First-principles data

At the DFT-r2SCAN level, Ni2FeO2(BO3) (Pbam) shows a unit cell volume (Z = 4) of 335.5 Å³.